First-principles data

Crystal & Symmetry & Case & Theory & Result \\
\hline
Ni6AlSb & P4/mmm & - & r2SCAN & net magnetic moment 0.00 μB/atom \\
AgSnF$_{5}$ (1 0 -2) surface & C2/c, No. 15 & outermost layer F, subsurface AgSnF$_{3}$ & r2SCAN & calculated gap at face 1.84 eV \\
Cu$_{6}$OF$_{11}$ & P1, No. 1 & - & r2SCAN & plasma frequency 0.32 eV; rms Fermi velocity 0.92 ×10⁵ m/s; resistivity times mean free path 537 ×10⁻¹⁶ Ω m²; lowest plasma frequency 0.06 eV; highest plasma frequency 0.47 eV; resistivity times mean free path along best axis 282 ×10⁻¹⁶ Ω m² \\
LaThCo4B4 & P4/mmm & - & r2SCAN & bulk modulus 161 GPa \\
YAgTe$_{2}$ & P2$_{1}$/c, No. 14 & - & r2SCAN+rVV10 & hole mass (at 12° from the normal to the ab plane) 0.18 m_e; hole mass (along b) 0.68 m_e; hole mass (at 12° from a) 0.79 m_e \\
CaSc$_{2}$O$_{4}$ & Pnma, No. 62 & hole transport & r2SCAN+SOC & highest power factor over relaxation time (300 K) 9.6 ×10¹⁰ W/(m K² s); highest power factor over relaxation time (600 K) 23 ×10¹⁰ W/(m K² s); highest power factor over relaxation time (900 K) 32 ×10¹⁰ W/(m K² s) \\
CaAg$_{5}$ & F-43m, No. 216 & - & r2SCAN & elastic constant (C11) 101 GPa; elastic constant (C12) 64.5 GPa; elastic constant (C44) 28.4 GPa \\
BaIrGe & P213 & - & r2SCAN & interband ε2 (0.5 eV) 50; interband ε2 (0.75 eV) 18; interband ε2 (1 eV) 9.5; interband ε2 (1.25 eV) 8.0; interband ε2 (1.5 eV) 11; interband ε2 (2 eV) 16 \\